DFT results

- InMg₅Pt (#123): r²SCAN nearest-neighbour bond length d(Mg–Pt) 2.69 Å, distance between nearest magnesium atoms 2.89 Å, nearest-neighbour bond length d(Mg–In) 3.10 Å
- NaB(OH)4 (P21/c): r2SCAN+rVV10 nearest-neighbour bond length d(H–O) 0.96 Å, nearest-neighbour bond length d(B–O) 1.46 Å, nearest-neighbour bond length d(Na–O) 2.28 Å